Computed values

When a (102)-oriented Cu₃Be surface (P4/mmm) is calculated with PET-MAD, on structures that it relaxed and DFT didn't (remark: on (102), next to Be and Cu), the energy of H2O's fragments side by side by a learned potential, which relaxed the structures is -1.51 eV.